First-principles data

When Nb$_{2}$Mo$_{2}$CN$_{2}$ [Imm2, orthorhombic] is calculated with r2SCAN+rVV10 (remark: doubtful: it includes the strain energy of another functional's geometry), the formation energy is -0.65 eV per atom. We ran DFT-r2SCAN on BaPt$_{4}$B$_{4}$ [I4/m, tetragonal] and found that its formation energy is -0.46 eV per atom. We ran DFT-r2SCAN on PdAuSn [R3m] and found that its formation energy is -0.20 eV per atom. We ran DFT-r2SCAN on KTl$_{2}$YF$_{6}$ [P2$_{1}$/c, monoclinic] and found that its formation energy is -3.12 eV per atom. When Ba$_{4}$Tl$_{3}$InBi$_{2}$As$_{2}$ [Cm, monoclinic] is calculated with MACE-MPA-0+D3(BJ) (machine-learned potential), the formation energy is -0.61 eV per atom. We ran DFT-PBEsol on GdInO$_{3}$ (gadolinium indate) [P$\bar{3}$m1, trigonal] (2/2 SL) and found that its formation energy is -2.52 eV per atom. When wolframite-type nickel(II) molybdate [P2/c, monoclinic] is calculated with DFT-r2SCAN, the formation energy is -1.84 eV per atom. As measured, NiMoO4 (C2/m) has a formation enthalpy of -251.3 kcal/mol (298 K). We ran DFT-r2SCAN on YMgIr [P$\bar{6}$2m, hexagonal] and found that its formation energy is -0.71 eV per atom.